Simulation summary

With vdW-DF-cx, we obtain for MnIrBr₆ [R-3] a volume of the unit cell (hexagonal axes) of 564.1 Å³ and a number of formula units Z of 3.

With r2SCAN meta-GGA, we obtain for BaSrMgB₂S₆ [Cm] a volume of the unit cell of 482.3 Å³ and a number of atoms in the cell of 22.

With DFT (PBE), we obtain for YbO [Fm-3m] (remark: doubtful) a volume of the unit cell (Z = 4) of 106.1 Å³.

With DFT (PBEsol), we obtain for SrAl₂TiO₆ [P4/mmm] a volume of the unit cell (Z = 1) of 98.04 Å³.

With DFT (PBEsol), we obtain for Ga₄Sb₃Bi [Cm] a volume of the unit cell of 936.8 Å³ and a number of atoms in the cell of 32.

With CHGNet 0.3.0 (machine-learned potential), we obtain for Mo₇Co₆ [R-3m] a volume of the unit cell (hexagonal axes) of 514.8 Å³ and a number of atoms in the cell of 39.

With r2SCAN+rVV10, we obtain for CuCdSi3As5 [C2221] a volume of the unit cell of 866.8 Å³ and a number of atoms in the cell of 40.

Calculations on Cu₄AlGa₂BS₈ [C2] with DFT (PBEsol) yield a volume of the unit cell (Z = 2) of 545.3 Å³.

Calculations on Rb2Fe(SO4)F2 [P-1] with r2SCAN+U yield a volume of the unit cell (Z = 2) of 365.0 Å³.

Calculations on ThO₂ [Fm-3m] with HSEsol yield a volume of the unit cell of 170.5 Å³ and a number of formula units Z of 4.

With HSE06 hybrid DFT, we obtain for Y2AgSn [P4/mmm] a volume of the unit cell of 101.8 Å³ and a number of formula units Z of 1.

Calculations on ZrRuNiSi₂ [I-4m2] with revPBE yield a volume of the unit cell of 148.3 Å³ and a number of formula units Z of 2.

Calculations on cubic KCdF₃ [Pm-3m] with MACE-MPA-0 (machine-learned potential) yield a volume of the unit cell (Z = 1) of 90.06 Å³.

With GFN1-xTB (tight binding), we obtain for Nb7Au [Im-3m] a volume of the unit cell of 284.3 Å³ and a number of formula units Z of 2.

With MACE-MPA-0 (machine-learned potential), we obtain for ZrNb₃ [Cmmm] a volume of the unit cell of 154.8 Å³ and a number of formula units Z of 2.

Calculations on MgHg₂SSe₂ [Cmc2₁] with DFT (PBEsol) yield a volume of the unit cell of 638.7 Å³ and a number of formula units Z of 4.